DFT results

Task: estimate the SevenNet-0 (machine-learned potential) result for Ba2NdNbO6 (barium neodymium niobate) (No. 12).
Answer: conventional cell volume 327.5 Å³ and number of formula units Z 2

Task: estimate the HSE result for RbLiWO4 (No. 82).
Answer: conventional cell volume (14 atoms) 269.2 Å³ and volume per atom 19.23 Å³

Q: What does PET-OMAD-S (machine-learned potential) give for Zr2V2Si3 (C2/m)?
A: The conventional cell volume is 217.6 Å³ and the number of formula units Z is 2.

Task: estimate the GGA-PBEsol result for K2ScSbTeS3 (Pm).
Answer: conventional cell volume 209.9 Å³ and number of formula units Z 1

Task: estimate the PET-OMat-S (machine-learned potential) result for Ta5Cr3 (No. 123).
Answer: conventional cell volume (8 atoms) 125.8 Å³

Q: What does r²SCAN give for RbTiNbO5 (No. 62)?
A: The conventional cell volume is 468.2 Å³ and the number of atoms in the cell is 32.

Task: estimate the r²SCAN result for Sn3SSe2 (C2/m).
Answer: conventional cell volume 315.6 Å³ and number of formula units Z 2

Q: What does r²SCAN give for Ta6Ni7Ir2Pt5 (Cm)?
A: The conventional cell volume is 566.8 Å³, the number of formula units Z is 2 and the volume per atom is 14.17 Å³.

Task: estimate the r²SCAN result for CaAl2B28 (No. 1).
Answer: conventional cell volume (62 atoms) 494.1 Å³

Task: estimate the optB86b-vdW result for VWGe2Si2 (No. 123).
Answer: conventional cell volume (6 atoms) 84.88 Å³

Q: What does r²SCAN give for Sc6FeTe2 (No. 189)?
A: The conventional cell volume is 198.4 Å³ and the number of atoms in the cell is 9.

Task: estimate the r²SCAN+D3(BJ) result for C14H14Cl2HgN2O (No. 2).
Answer: conventional cell volume (68 atoms) 741.1 Å³

Task: estimate the r²SCAN+rVV10 result for Mg2SnP2Te (I-4m2).
Answer: conventional cell volume 326.9 Å³ and number of formula units Z 2

Q: What does r²SCAN give for RbPF6 (rubidium hexafluorophosphate) (No. 194)?
A: The conventional cell volume (16 atoms) is 237.1 Å³.

Q: What does GGA-PBEsol give for AlIn3GeO8 (No. 8)?
A: The conventional cell volume is 318.0 Å³ and the number of formula units Z is 2.

Task: estimate the SevenNet-l3i5 (machine-learned potential) result for AgBiO2 (No. 12).
Answer: conventional cell volume (Z = 4) 306.7 Å³

Task: estimate the DFT-LDA result for SrCoSi6 (No. 123).
Answer: conventional cell volume 126.6 Å³ and number of atoms in the cell 8

Q: What does vdW-DF3-opt1 give for Mg3HfZr2Ir3Al3 (No. 44)?
A: The conventional cell volume is 392.7 Å³, the number of formula units Z is 2 and the volume per atom is 16.36 Å³.

Q: What does r²SCAN give for Sb3O3(BO3) (No. 2)?
A: The conventional cell volume is 330.8 Å³ and the number of formula units Z is 2.

Task: estimate the HSEsol result for CsZnSb (No. 194).
Answer: conventional cell volume 212.0 Å³ and number of atoms in the cell 6

Task: estimate the HSE result for V5Zn2Al (No. 139).
Answer: conventional cell volume 215.6 Å³ and number of atoms in the cell 16

Task: estimate the GGA-PBE result for ZrSF (No. 129).
Answer: conventional cell volume 87.54 Å³ and number of atoms in the cell 6

Task: estimate the MACE-MPA-0 (machine-learned potential) result for Ni2Ti3Cu3Al2 (No. 6).
Answer: conventional cell volume 138.2 Å³, number of formula units Z 1 and volume per atom 13.82 Å³

Q: What does PET-MAD-S 1.6 (machine-learned potential) give for Al7P2Bi3Sb2 (No. 160)?
A: The conventional cell volume (hexagonal axes) is 1173 Å³ and the number of formula units Z is 3.